First-principles data

[DFT (r2SCAN)] Ta6Nb3Te2S3 (P21/m): energy above the ground-state hull = 10 meV per atom, cohesive energy of the solid = 6.36 eV per atom, electronic density of states at the Fermi level N(EF) = 0.46 per eV per atom, band value of the electronic specific heat coefficient = 15.3 mJ/(mol K²), ρ = 10.67 g/cm³, spin-orbit-corrected formation energy per atom = -0.620 eV per atom
[DFT (r2SCAN)] rhombohedral Nb3Rh2V3 (R32): energy above the ground-state hull = 43 meV per atom, cohesive energy of the solid = 5.82 eV per atom, electronic density of states at the Fermi level N(EF) = 0.57 per eV per atom, band value of the electronic specific heat coefficient = 10.80 mJ/(mol K²), ρ = 8.67 g/cm³
[DFT (r2SCAN)] tetragonal La2RuSrY (P4/mmm): energy above the ground-state hull = 79 meV per atom, cohesive energy of the solid = 4.16 eV per atom, electronic density of states at the Fermi level N(EF) = 0.89 per eV per atom, band value of the electronic specific heat coefficient = 10.45 mJ/(mol K²), ρ = 5.13 g/cm³
[PBEsol+DMFT] TiCo2Se3 (P21/m), sheet, 1 layer: Sommerfeld coefficient γ = 68.04 mJ/(mol K²)